Simulation summary

* Sc2RhAg (Fm-3m): DFT-r2SCAN ε<sub>2</sub> at 0.5 eV excluding the intraband (Drude) term 83, ε<sub>2</sub> at 0.75 eV excluding the intraband (Drude) term 30, ε<sub>2</sub> at 1 eV excluding the intraband (Drude) term 14, ε<sub>2</sub> at 1.25 eV excluding the intraband (Drude) term 11, ε<sub>2</sub> at 1.5 eV excluding the intraband (Drude) term 8.5, ε<sub>2</sub> at 2 eV excluding the intraband (Drude) term 9.2
* CaMg<sub>9</sub>Au<sub>2</sub> (I4<sub>1</sub>/amd, #141): DFT-r2SCAN ε<sub>2</sub> at 3 eV excluding the intraband (Drude) term 6.1, ε<sub>2</sub> at 5 eV excluding the intraband (Drude) term 2.2